At the HSE06 level, tetragonal Ga2GeSe (space group I-42d) shows a computed min. direct gap of 1.20 eV.
According to HSE06, Na4UTe5 (space group I4/m) has a computed min. direct gap of 0.29 eV.
At the HSE06 level, C10H12IN3O6S (space group P21/m) shows a computed min. direct gap of 3.04 eV, a computed band gap with SOC of 3.02 eV and a computed lowest direct bandgap including spin-orbit interaction of 3.02 eV.
According to HSE06, tetragonal TlH2AsO4 (space group I-42d) has a computed min. direct gap of 5.59 eV, a computed band gap with SOC of 5.28 eV and a computed lowest direct bandgap including spin-orbit interaction of 5.41 eV.
According to r2SCAN, cubic CaCu3Pt4O12 (space group Im-3) has a computed min. direct gap of 0.74 eV and a computed band gap with SOC of 0.71 eV.
At the HSE06 level, Y2SnS4 (space group C2/m) shows a computed min. direct gap of 2.12 eV, a computed band gap with SOC of 1.47 eV and a computed lowest direct bandgap including spin-orbit interaction of 2.10 eV.
According to HSE06, rhombohedral CrSiSe3 (space group R-3) has a computed min. direct gap of 2.37 eV.
At the HSE06 level, K2S2 (space group P63/mmc) shows a computed min. direct gap of 2.74 eV and a computed band gap with SOC of 2.71 eV.
According to r2SCAN, hexagonal Dy3CuGeSe7 (space group P6_3) (remark: 4f levels left out) has a computed min. direct gap of 1.46 eV.
According to HSE06, FeGeSi (space group Cmce) has a computed min. direct gap of 1.33 eV and a computed band gap with SOC of 1.33 eV.
According to r²SCAN+U, monoclinic FeNpO4 (space group P2_1/c) has a computed min. direct gap of 0.78 eV and a computed band gap with SOC of 0.55 eV.
According to HSE06, tetragonal K2NpF8 (space group I4/mmm) has a computed min. direct gap of 3.28 eV.
At the HSE06 level, Ac2Sn2O7 (space group Fd-3m) shows a computed min. direct gap of 3.99 eV, a computed band gap with SOC of 3.83 eV, a crystal density of 8.25 g cm⁻³ and a formation energy with respect to competing phases of -102 meV per atom.
According to HSE06, cubic Fr2MgFe(CN)6 (space group Fm-3m) has a computed min. direct gap of 6.00 eV, a computed band gap with SOC of 5.69 eV and a computed lowest direct bandgap including spin-orbit interaction of 5.96 eV.
According to HSE06, AcCuIO6 (space group C2) has a computed min. direct gap of 3.50 eV and a computed band gap with SOC of 3.50 eV.
According to HSE06, tetragonal Sr8Rh3IrO16 (space group I-4) has a computed min. direct gap of 0.38 eV.
At the r²SCAN+rVV10 level, monoclinic BaLaAgS3 (space group C2/m) shows a computed min. direct gap of 1.45 eV.
According to r²SCAN+rVV10, monoclinic GaIrS3 (space group P2_1/m) has a computed min. direct gap of 1.41 eV and a computed band gap with SOC of 1.15 eV.
At the HSE06 level, rhombohedral SrZnAsCl (space group R-3m) shows a computed min. direct gap of 1.37 eV and a computed band gap with SOC of 1.29 eV.
According to HSE06, Mg7Si2O8(OH)6 (space group P63) has a computed min. direct gap of 6.85 eV and a computed band gap with SOC of 6.71 eV.
At the HSE06 level, KSr2YBr8 (space group P2/m) shows a computed min. direct gap of 5.38 eV and a computed band gap with SOC of 5.25 eV.
At the HSE06 level, Rb2VI5Br (space group Fmm2) shows a computed min. direct gap of 0.37 eV.
According to HSE06, Cs4HgSb2 (space group R-3m) has a computed min. direct gap of 1.66 eV, a computed band gap with SOC of 1.40 eV and a computed lowest direct bandgap including spin-orbit interaction of 1.49 eV.
According to HSE06, monoclinic Ba4BiPBr2 (space group P2/m) has a computed min. direct gap of 1.22 eV, a computed band gap with SOC of 0.91 eV and a computed lowest direct bandgap including spin-orbit interaction of 0.91 eV.